First-principles data

crystal & symmetry & system & theory & remark & result \\
\hline
Bi1 Br1 Cl5 In1 Rb2 & P1 & - & PBEsol & - & hole effective mass (harmonic mean over directions) 0.282 m₀; arithmetic mean of the Voigt and Reuss shear moduli 4.88 GPa; Hill-averaged Young's modulus 13.29 GPa; highest Γ-point phonon frequency of the simulation cell 230.0 cm-1; mixing energy relative to Rb$_2$InBiCl$_6$ and Rb$_2$InBiBr$_6$ in the R3 structure -0.281 meV per atom; isotropic Poisson ratio (VRH) 0.361 \\
O6 Si2 Ti1 & C2 & +2.4% uniaxial strain along [010] & r²SCAN & - & hole effective mass (harmonic mean over directions) 2.765 m₀ \\
Na6AsPS8 & Pm & -2% uniaxial strain along [001] & SG4 & doubtful & hole effective mass (harmonic mean over directions) 2.771 m₀ \\